Computed values

Calculations on ScB₂C₂ (P4/mbm, tetragonal) with r²SCAN yield a formation enthalpy of -0.51 eV per atom.
With GGA-PBE, we obtain for A15 Nb₃Ga a density of states within about 0.2 eV of the Fermi energy of 1.540 states/eV per atom.
With GGA-PBE, we obtain for a (110)-oriented surface of ordered Si₀.₅Sn₀.₂₅Ge₀.₂₅ (P4/mmm, tetragonal) (thickness t = 8.2 Å) a mean nearest-neighbour distance of 2.617 Å, a film thickness (nucleus to nucleus) of 5.769 Å and a shortest interatomic distance of 2.483 Å.
Calculations on KScBr₄ (C2/c, monoclinic) with r²SCAN yield a magnetization M of 0.00 μ_B/atom.